Simulation summary

Nb5Bi (P42/mmc) was studied in r²SCAN, from the optical spectrum, where its plasma frequency of the conduction electrons equals 2.22 eV.